DFT-r2SCAN gives CaY2Ga6 (P6/mmm) an interband ε_2 at 3 eV of 11 and an interband ε_2 at 5 eV of 9.0.
DFT-r2SCAN gives the (010) surface of CdGa4As4S (Cm) a specific surface energy of 0.7 J m-2.
r²SCAN+rVV10 with HSE06 band edges predicts that lead sulfide (100) [Fm-3m] on cadmium sulfide (100) [F-43m] has a band offset VBM(PbS) − VBM(CdS) of 1.49 eV.
DFT-r2SCAN predicts that CsRb2K(TeO3)2 (P321) has an energy above the convex hull of 11 meV per atom, a cohesive energy of 3.67 eV per atom, a density of 4.06 g cm⁻³ and a formation energy E_f calculated with spin–orbit coupling (SOC) of -1.606 eV per atom.
DFT-r2SCAN gives YSc2N3 (Immm) a Δa/a (%) per 1% ΔV/V of 0.33, a per cent change in b-axis length for a unit-cell volume change of 1 per cent of 0.34 and a Δc/c (%) per 1% ΔV/V of 0.33.
DFT-HSE06 predicts that Ni4SiGe (Pmn21) has an E_form of -0.5 eV per atom.
HISS predicts that the (10-11) surface of iridium (R-3m) (11.7 Å film) (remark: doubtful: it includes the strain energy of another functional's geometry) has a specific surface energy of 2.9 J m-2.
r²SCAN shifted to the HSE06 gap predicts that Cu2Mg3Si4O14 (C2/c) has a refractive index for 589 nm light polarised parallel to the b-axis of 1.95, a refractive index at 589 nm in a direction 19° from the a axis of 1.99 and a n(589 nm) at 16° from c of 2.13.
r²SCAN+rVV10 gives Pb3MgSe4 (Cmmm) a modulus of elasticity in shear of 31 GPa and an elastic modulus of 78 GPa.
r²SCAN+U predicts that iron antimonate (I41md) has a modulus of elasticity in shear of 103 GPa and an elastic modulus of 265 GPa.
DFT-r2SCAN predicts that Sc4Pd2CuZn (R-3m) has an electronic DOS at the Fermi energy of 0.61 per eV per atom.
DFT-r2SCAN gives Mg8Pt4B (Fd-3m) an average on-site harmonic force constant for magnesium of 79 N/m, an average on-site harmonic force constant for platinum of 130 N/m and an average on-site harmonic force constant for boron of 153 N/m.